First-principles data

Task: estimate the DFT-r2SCAN result for monoclinic CaPdNpSe3 (P21/m, #11).
Answer: Vzz at the Ca nucleus 0.96 ×10²¹ V/m², asymmetry parameter η of the Ca EFG tensor 0.36, Ca quadrupolar coupling constant CQ (absolute value) 0.947 MHz and highest pure quadrupole resonance frequency of calcium 0.200 MHz

Task: estimate the DFT-r2SCAN result for K4GeO4 (P-1).
Answer: O 2p orbital occupancy per atom 5.2 and occupied O 2p band centre relative to the VBM -1.08 eV

Task: estimate the DFT-r2SCAN result for Ni7Ge (P-6m2).
Answer: Vzz at the Ge nucleus 0.61 ×10²¹ V/m², asymmetry parameter η of the Ge EFG tensor 0.00, Ge quadrupolar coupling constant CQ (absolute value) 2.89 MHz and highest pure quadrupole resonance frequency of germanium 0.482 MHz

Q: What does rVV10 give for monoclinic HfWSe4 (P2/m, #10)?
A: The cell volume per atom is 23.2 A^3/atom.

Q: What does DFT-r2SCAN give for orthorhombic ordered Hg0.25Zn0.75O (Pmn21, #31)?
A: The rms vibrational amplitude of mercury along a single axis at T = 0 K is 0.040 Å, the rms vibrational amplitude of zinc along a single axis at T = 0 K is 0.044 Å and the rms vibrational amplitude of oxygen along a single axis at T = 0 K is 0.056 Å.

Task: estimate the DFT-r2SCAN result for monoclinic Ag5Zn6Al (C2/m, #12).
Answer: L* value 90, a* value 0.00, b* value 0.00 and C* value in CIELAB color space 0.00

In experiments on CoI2 (P-3m1), the formation enthalpy is -88.7 kJ/mol, or -0.306 eV/atom (298 K).
Task: estimate the rVV10 result for alpha-CoI2 (P-3m1, #164).
Answer: E_form 0.00 eV/atom

Q: What does DFT-r2SCAN give for tetragonal ordered Mg0.75Zn0.25Zr3 (P4/mmm, #123)?
A: The L* value is 80, the a* value is 1, the b* value is 4 and the C* value in CIELAB color space is 4.

Task: estimate the r²SCAN+rVV10 result for 77.3SnO2-17.8In2O3-4.9Ga2O3 glass (mol%) (remark: a learned potential made the glass).
Answer: mass density ρm 6.64 g/cm3

Task: estimate the DFT-r2SCAN result for TbOs2 (P63/mmc) (remark: metallic, and in good metals electrons carry most of the heat).
Answer: bulk-to-shear modulus ratio 4.70, longitudinal sound velocity vL 4.17 km/s, transverse speed of sound 1.70 km/s, average acoustic velocity 1.92 km/s, Debye temperature (ΘD) 219 K and κph,min 0.61 W/(m K)

Q: What does EAM (force field) give for PdNi2Al (P4/mmm) (-0.5% uniaxial strain along [001])?
A: The cell volume per atom is 13.5 A^3/atom.

Q: What does DFT-r2SCAN give for tetragonal CrMnFe2 (P4mm, #99)?
A: The cell volume per atom is 12.4 A^3/atom.

Task: estimate the DFT-r2SCAN result for a N–vacancy defect pair (N_B–Va_B) in h-BN (remark: v_B can rearrange into a lower defect).
Answer: pair binding energy (positive = bound) for N_B[+] + Va_B[0] → (N_B–Va_B)[+] 2.65 eV, pair binding energy (positive = bound) for N_B[+] + Va_B[−] → (N_B–Va_B)[0] 2.64 eV, pair binding energy (positive = bound) for N_B[0] + Va_B[−] → (N_B–Va_B)[−] 1.22 eV and pair binding energy (positive = bound) for N_B[0] + Va_B[2−] → (N_B–Va_B)[2−] 1.08 eV

Q: What does DFT-r2SCAN give for monoclinic Mg2Pd8Bi (C2/m, #12)?
A: The density of states at the Fermi level with spin-orbit coupling is 0.36 per eV per atom.

Q: What does r²SCAN+rVV10 give for monoclinic RbK2TlBr4 (P2/m, #10)?
A: The G is 8.1 GPa, the modulus of elasticity in tension is 21.1 GPa, the Poisson's coefficient ν is 0.31, the crystallographic density Dx is 3.92 g/cm3, the inverse volume compressibility is 18.2 GPa and the AU is 4.3.

Task: estimate the RPBE result for BeCrO3 (Pmn21) (compare: mixture).
Answer: V0 (RPBE) 8.85 A^3/atom, ΔEf (RPBE) -2.041 eV/atom and highest RPBE on-site magnetic moment 1.79 μB